Ru4Ti3Mg (No. 166) was studied in r2SCAN+SOC, where its D(E) averaged from about 0.2 eV below to about 0.2 eV above EF equals 0.644 states/eV per atom.
Within mBEEF, GaAu2Mg2 (No. 71) is found to have a D(E) averaged from about 0.2 eV below to about 0.2 eV above EF of 0.268 states/eV per atom.
Within r2SCAN, CsCl-type CdLu (No. 221) is found to have a D(E) averaged from about 0.2 eV below to about 0.2 eV above EF of 0.651 states/eV per atom and an average Fermi velocity of 5.795 10⁵ m/s.
Within r2SCAN, PbHgCu2Se4 (No. 121) is found to have a D(E) averaged from about 0.2 eV below to about 0.2 eV above EF of 0.258 states/eV per atom.
Within SOGGA, a (100)-oriented RuNiLaGe2 surface (No. 119) (6.1 Å film) is found to have a D(E) averaged from about 0.2 eV below to about 0.2 eV above EF of 0.547 states/eV per atom.
a (100)-oriented AlPd2Y2 surface (No. 127) (11.1 Å film) was studied in r2SCAN+SOC, where its D(E) averaged from about 0.2 eV below to about 0.2 eV above EF equals 0.607 states/eV per atom.
Within r2SCAN, a (110)-oriented In4Au5Ni surface (No. 12) (11.8 Å film) is found to have a D(E) averaged from about 0.2 eV below to about 0.2 eV above EF of 0.403 states/eV per atom.
Within r2SCAN, a (110)-oriented Ni2TiSc surface (No. 123) (8.5 Å film) is found to have a D(E) averaged from about 0.2 eV below to about 0.2 eV above EF of 0.791 states/eV per atom.
Within LDA, La2Mg3Ba (No. 123) (-3% uniaxial strain along [110]) is found to have a D(E) averaged from about 0.2 eV below to about 0.2 eV above EF of 0.893 states/eV per atom, an E_strained − E_unstrained of 4.303 meV atom⁻¹ and a uniaxial stress (+ tensile, − compressive) of -1.385 GPa.
Ga2Co (No. 123) was studied in r2SCAN+SOC, where its D(E) averaged from about 0.2 eV below to about 0.2 eV above EF equals 0.511 states/eV per atom.
Sc2SbS (R-3m) was studied in PBEsol, where its D(E) averaged from about 0.2 eV below to about 0.2 eV above EF equals 0.474 states/eV per atom, its average Fermi velocity equals 4.722 10⁵ m/s, its polycrystalline shear modulus in the Voigt-Reuss-Hill approximation equals 50.54 GPa, its Young's modulus E in the Hill approximation equals 127.2 GPa, its C11 equals 142.6 GPa and its C12 equals 43.95 GPa.
Within LDA, Cu3Ni5 (No. 65) is found to have a D(E) averaged from about 0.2 eV below to about 0.2 eV above EF of 1.335 states/eV per atom, a spin polarisation of the electronic states near the Fermi level of -38.18 % and a maximum local spin moment of 0.381 μB.
Within LAK, ordered Hf0.2Zr0.8N (No. 139) (-1.2% biaxial strain in the (001) plane) is found to have a D(E) averaged from about 0.2 eV below to about 0.2 eV above EF of 0.305 states/eV per atom.
Within LDA, rock-salt YSe (Fm-3m) (at 3 GPa) is found to have a D(E) averaged from about 0.2 eV below to about 0.2 eV above EF of 0.496 states/eV per atom and an average Fermi velocity of 8.433 10⁵ m/s.
Al3CuIr3 (No. 160) (-2.4% biaxial strain in the (10-10) plane) was studied in vdW-DF-C09, where its D(E) averaged from about 0.2 eV below to about 0.2 eV above EF equals 0.601 states/eV per atom.
Within PBEsol, MnTiSe8 (No. 89) is found to have a D(E) averaged from about 0.2 eV below to about 0.2 eV above EF of 0.242 states/eV per atom.
a (001)-oriented Ga2Ni8Sb surface (No. 12) (5.5 Å film) was studied in r2SCAN, where its D(E) averaged from about 0.2 eV below to about 0.2 eV above EF equals 1.035 states/eV per atom.
GaPd3Mg2 (No. 164) was studied in PBEsol+SOC, where its D(E) averaged from about 0.2 eV below to about 0.2 eV above EF equals 0.395 states/eV per atom.
Within HSE12, rhombohedral Bi (R-3m) is found to have a D(E) averaged from about 0.2 eV below to about 0.2 eV above EF of 0.036 states/eV per atom.
Sr5Ga (P4/mmm) was studied in r2SCAN, where its D(E) averaged from about 0.2 eV below to about 0.2 eV above EF equals 1.022 states/eV per atom, its isotropically averaged Drude plasma energy equals 2.446 eV, its in-plane Drude plasma frequency equals 2.493 eV, its ωp ∥ c equals 2.347 eV, its direction-averaged ρλ equals 33.95 10⁻¹⁶ Ω m² and its ρ0λ within the basal plane equals 34.40 10⁻¹⁶ Ω m².
Within LDA, Tl2SbBi (No. 115) is found to have a D(E) averaged from about 0.2 eV below to about 0.2 eV above EF of 0.176 states/eV per atom and an average Fermi velocity of 5.892 10⁵ m/s.
a (100)-oriented ZnAgMg2Ba surface (No. 107) (9.1 Å film) was studied in HISS, where its D(E) averaged from about 0.2 eV below to about 0.2 eV above EF equals 0.512 states/eV per atom.
SnMoS2Se2 (No. 12) (on the lattice of HfSnS2Se2) was studied in LDA, where its D(E) averaged from about 0.2 eV below to about 0.2 eV above EF equals 0.407 states/eV per atom.
Mo2WAl (Fm-3m) (on the lattice of Ti2WAl) was studied in PBEsol, where its D(E) averaged from about 0.2 eV below to about 0.2 eV above EF equals 0.877 states/eV per atom, its average Fermi velocity equals 4.262 10⁵ m/s, its isotropically averaged Drude plasma energy equals 5.626 eV and its direction-averaged ρλ equals 7.744 10⁻¹⁶ Ω m².
Within PBEsol, Ag5ZrO3 (No. 157) is found to have a D(E) averaged from about 0.2 eV below to about 0.2 eV above EF of 0.152 states/eV per atom, a polycrystalline shear modulus in the Voigt-Reuss-Hill approximation of 8.82 GPa, a Young's modulus E in the Hill approximation of 25.68 GPa, a C11 of 114.9 GPa, a C12 of 82.04 GPa and a C13 of 76.88 GPa.
La2PtAl3 (R-3m) (at 2 GPa) was studied in r2SCAN, where its D(E) averaged from about 0.2 eV below to about 0.2 eV above EF equals 0.490 states/eV per atom.
MoTi2CrN4 (No. 160) was studied in r2SCAN, where its D(E) averaged from about 0.2 eV below to about 0.2 eV above EF equals 0.410 states/eV per atom, its spin polarisation of the electronic states near the Fermi level equals 9.03 % and its maximum local spin moment equals 2.607 μB.
Within optPBE-vdW, In2AgAu2Pd3 (No. 160) is found to have a D(E) averaged from about 0.2 eV below to about 0.2 eV above EF of 0.355 states/eV per atom.
Within HSE06, Zn2TaTi (No. 123) is found to have a D(E) averaged from about 0.2 eV below to about 0.2 eV above EF of 0.365 states/eV per atom, a spin polarisation of the electronic states near the Fermi level of 3.40 % and a maximum local spin moment of 0.899 μB.
Within MS-B86bl, Mn2V (No. 12) (on the lattice of VMo2) (remark: doubtful) is found to have a D(E) averaged from about 0.2 eV below to about 0.2 eV above EF of 0.747 states/eV per atom, a spin polarisation of the electronic states near the Fermi level of -35.28 % and a maximum local spin moment of 3.437 μB.
Within HSE03, CaYRh2 (P4/mmm) is found to have a D(E) averaged from about 0.2 eV below to about 0.2 eV above EF of 0.349 states/eV per atom and an average Fermi velocity of 7.138 10⁵ m/s.
Cu3In2 (No. 166) was studied in mBEEF, where its D(E) averaged from about 0.2 eV below to about 0.2 eV above EF equals 0.346 states/eV per atom.